First-principles data

r2SCAN meta-GGA predicts that Ba3In2O6 (I4/mmm) has a volume of the conventional unit cell of 382.4 Å³ and a number of atoms in the cell of 22.